crystal & space group & method & result \\
\hline
tetragonal ScRu2Si & #123 & r²SCAN & principal EFG component V_zz at the Sc site 0.66 ×10²¹ V/m²; asymmetry parameter of the electric field gradient at Sc 0.00; abs(C_Q) for Sc 3.50 MHz; maximum scandium nuclear quadrupole resonance (NQR) frequency 0.750 MHz; principal EFG component V_zz at the Ru site -4.88 ×10²¹ V/m²; asymmetry parameter of the electric field gradient at Ru 0.11 \\
monoclinic LaSb3 & #12 & r2SCAN+rVV10 & principal EFG component V_zz at the La site -2.73 ×10²¹ V/m²; asymmetry parameter of the electric field gradient at La 0.46; abs(C_Q) for La 13.6 MHz; maximum lanthanum nuclear quadrupole resonance (NQR) frequency 2.85 MHz \\
rhombohedral CaHfBi2 & #166 & r2SCAN+rVV10 & principal EFG component V_zz at the Ca site 0.21 ×10²¹ V/m²; asymmetry parameter of the electric field gradient at Ca 0.00; abs(C_Q) for Ca 0.206 MHz; maximum calcium nuclear quadrupole resonance (NQR) frequency 0.044 MHz; principal EFG component V_zz at the Hf site -6.51 ×10²¹ V/m²; asymmetry parameter of the electric field gradient at Hf 0.00 \\
triclinic KBa2MnCl8 & #2 & r2SCAN+U+rVV10 & principal EFG component V_zz at the K site -3.31 ×10²¹ V/m²; asymmetry parameter of the electric field gradient at K 0.54; abs(C_Q) for K 4.83 MHz; maximum potassium nuclear quadrupole resonance (NQR) frequency 2.53 MHz; principal EFG component V_zz at the Ba site -6.99 ×10²¹ V/m²; asymmetry parameter of the electric field gradient at Ba 0.79 \\
orthorhombic Sr2Pt3Au4 & #69 & r²SCAN & principal EFG component V_zz at the Sr site 3.81 ×10²¹ V/m²; asymmetry parameter of the electric field gradient at Sr 0.15; abs(C_Q) for Sr 28.1 MHz; maximum strontium nuclear quadrupole resonance (NQR) frequency 4.68 MHz \\
trigonal CsTl(SO4)2 & #147 & r²SCAN & principal EFG component V_zz at the S site -2.64 ×10²¹ V/m²; asymmetry parameter of the electric field gradient at S 0.00; abs(C_Q) for S 4.43 MHz; maximum sulfur nuclear quadrupole resonance (NQR) frequency 2.21 MHz \\
PbSn2I6 & R-3m & r2SCAN+rVV10 & principal EFG component V_zz at the Pb site 0.75 ×10²¹ V/m²; asymmetry parameter of the electric field gradient at Pb 0.00; principal EFG component V_zz at the Sn site 0.84 ×10²¹ V/m²; asymmetry parameter of the electric field gradient at Sn 0.00 \\
Ti5NiIr4 & P4/mmm & r²SCAN & principal EFG component V_zz at the Ni site 1.93 ×10²¹ V/m²; asymmetry parameter of the electric field gradient at Ni 0.00; abs(C_Q) for Ni 7.57 MHz; maximum nickel nuclear quadrupole resonance (NQR) frequency 3.78 MHz \\
rhombohedral Na3Li3CdCl8 & #166 & r²SCAN & principal EFG component V_zz at the Na site -0.24 ×10²¹ V/m²; asymmetry parameter of the electric field gradient at Na 0.66; abs(C_Q) for Na 0.613 MHz; maximum sodium nuclear quadrupole resonance (NQR) frequency 0.328 MHz; principal EFG component V_zz at the Li site -0.013 ×10²¹ V/m²; asymmetry parameter of the electric field gradient at Li 0.06 \\
monoclinic Y6Ni2N & #14 & r²SCAN & principal EFG component V_zz at the Ni site 4.83 ×10²¹ V/m²; asymmetry parameter of the electric field gradient at Ni 0.73; abs(C_Q) for Ni 18.9 MHz; maximum nickel nuclear quadrupole resonance (NQR) frequency 10.3 MHz; principal EFG component V_zz at the N site -0.64 ×10²¹ V/m²; asymmetry parameter of the electric field gradient at N 0.27 \\
Ce2Tc2Ge2C & C2/m & r²SCAN & principal EFG component V_zz at the Tc site -2.40 ×10²¹ V/m²; asymmetry parameter of the electric field gradient at Tc 0.21; abs(C_Q) for Tc 7.47 MHz; maximum technetium nuclear quadrupole resonance (NQR) frequency 1.24 MHz; principal EFG component V_zz at the Ge site 10.8 ×10²¹ V/m²; asymmetry parameter of the electric field gradient at Ge 0.38 \\
trigonal Li2Hf(BO3)2 & #147 & r2SCAN+rVV10 & principal EFG component V_zz at the Li site 0.31 ×10²¹ V/m²; asymmetry parameter of the electric field gradient at Li 0.00; abs(C_Q) for Li 0.304 MHz; maximum lithium nuclear quadrupole resonance (NQR) frequency 0.152 MHz; principal EFG component V_zz at the Hf site -7.68 ×10²¹ V/m²; asymmetry parameter of the electric field gradient at Hf 0.00 \\
monoclinic CsHICl & #6 & r2SCAN+rVV10 & principal EFG component V_zz at the Cs site 4.26 ×10²¹ V/m²; asymmetry parameter of the electric field gradient at Cs 0.52; abs(C_Q) for Cs 0.354 MHz; maximum cesium nuclear quadrupole resonance (NQR) frequency 0.074 MHz; principal EFG component V_zz at the H site 1.12 ×10²¹ V/m²; asymmetry parameter of the electric field gradient at H 0.02 \\
tetragonal CaSe2 & #140 & r²SCAN & principal EFG component V_zz at the Ca site 0.077 ×10²¹ V/m²; asymmetry parameter of the electric field gradient at Ca 0.00; abs(C_Q) for Ca 0.076 MHz; maximum calcium nuclear quadrupole resonance (NQR) frequency 0.016 MHz; principal EFG component V_zz at the Se site 55.7 ×10²¹ V/m²; asymmetry parameter of the electric field gradient at Se 0.08 \\
orthorhombic CaLaFe2O6 & #31 & r2SCAN+U & principal EFG component V_zz at the Ca site -1.97 ×10²¹ V/m²; asymmetry parameter of the electric field gradient at Ca 0.38; abs(C_Q) for Ca 1.95 MHz; maximum calcium nuclear quadrupole resonance (NQR) frequency 0.411 MHz; principal EFG component V_zz at the La site -9.72 ×10²¹ V/m²; asymmetry parameter of the electric field gradient at La 0.56 \\
tetragonal CoPt5As & #123 & r²SCAN & principal EFG component V_zz at the Co site 0.87 ×10²¹ V/m²; asymmetry parameter of the electric field gradient at Co 0.07; abs(C_Q) for Co 8.79 MHz; maximum cobalt nuclear quadrupole resonance (NQR) frequency 1.88 MHz; principal EFG component V_zz at the As site 2.98 ×10²¹ V/m²; asymmetry parameter of the electric field gradient at As 0.03 \\
tetragonal La2AgAu2 & #127 & r²SCAN & principal EFG component V_zz at the La site 3.58 ×10²¹ V/m²; abs(C_Q) for La 17.8 MHz; maximum lanthanum nuclear quadrupole resonance (NQR) frequency 3.82 MHz; principal EFG component V_zz at the Ag site 7.60 ×10²¹ V/m²; asymmetry parameter of the electric field gradient at Ag 0.00 \\
Ba2MgSb2 & Ibam & r2SCAN+rVV10 & principal EFG component V_zz at the Ba site -3.45 ×10²¹ V/m²; asymmetry parameter of the electric field gradient at Ba 0.27; abs(C_Q) for Ba 19.7 MHz; maximum barium nuclear quadrupole resonance (NQR) frequency 9.96 MHz; principal EFG component V_zz at the Mg site 0.138 ×10²¹ V/m²; asymmetry parameter of the electric field gradient at Mg 0.87 \\
monoclinic MoPt4Cu & #12 & r²SCAN & principal EFG component V_zz at the Mo site 1.78 ×10²¹ V/m²; abs(C_Q) for Mo 0.948 MHz; maximum molybdenum nuclear quadrupole resonance (NQR) frequency 0.267 MHz; principal EFG component V_zz at the Cu site -0.53 ×10²¹ V/m²; asymmetry parameter of the electric field gradient at Cu 0.16 \\
rhombohedral SrCuAu2 & #166 & r²SCAN & principal EFG component V_zz at the Sr site -4.22 ×10²¹ V/m²; asymmetry parameter of the electric field gradient at Sr 0.00; abs(C_Q) for Sr 31.1 MHz; maximum strontium nuclear quadrupole resonance (NQR) frequency 5.19 MHz; principal EFG component V_zz at the Cu site 3.48 ×10²¹ V/m²; asymmetry parameter of the electric field gradient at Cu 0.00 \\
tetragonal MgPt2Cu & #123 & r²SCAN & principal EFG component V_zz at the Mg site -0.77 ×10²¹ V/m²; asymmetry parameter of the electric field gradient at Mg 0.00; abs(C_Q) for Mg 3.70 MHz; maximum magnesium nuclear quadrupole resonance (NQR) frequency 1.11 MHz; principal EFG component V_zz at the Cu site -1.70 ×10²¹ V/m²; asymmetry parameter of the electric field gradient at Cu 0.00 \\
TaV3Ru6 & P21/m & r²SCAN & principal EFG component V_zz at the Ta site 7.51 ×10²¹ V/m²; asymmetry parameter of the electric field gradient at Ta 0.55; abs(C_Q) for Ta 576 MHz; maximum tantalum nuclear quadrupole resonance (NQR) frequency 119 MHz \\
CuTaO3 & Pnma & r²SCAN & principal EFG component V_zz at the Cu site 7.29 ×10²¹ V/m²; asymmetry parameter of the electric field gradient at Cu 0.71; abs(C_Q) for Cu 38.8 MHz; maximum copper nuclear quadrupole resonance (NQR) frequency 21.0 MHz; principal EFG component V_zz at the Ta site -7.31 ×10²¹ V/m²; asymmetry parameter of the electric field gradient at Ta 0.68 \\
trigonal FrSb(AsO4)2 & #147 & r²SCAN & principal EFG component V_zz at the As site -12.8 ×10²¹ V/m²; asymmetry parameter of the electric field gradient at As 0.00; abs(C_Q) for As 96.6 MHz; maximum arsenic nuclear quadrupole resonance (NQR) frequency 48.3 MHz \\